Computed values

Q: What does PET-MAD-S 1.6 (machine-learned potential) give for RhPd (space group R-3m)?
A: The cell volume V (hexagonal axes) is 171.7 Å³, the number of formula units Z is 6 and the volume per atom is 14.31 Å³.

Task: estimate the r²SCAN result for trigonal PtCo4Pd (space group P3m1, No. 156).
Answer: cell volume V (6 atoms) 74.94 Å³

Q: What does PET-OMAD-S (machine-learned potential) give for orthorhombic LuScNb2Si2 (space group Ima2, No. 46)?
A: The cell volume V (48 atoms) is 894.3 Å³ and the volume per atom is 18.63 Å³.

Q: What does r2SCAN+rVV10 give for triclinic C7H12AgN5S3 (space group P-1, No. 2)?
A: The volume of the unit cell is 561.7 Å³, the number of atoms in the cell is 56 and the volume per atom is 10.03 Å³.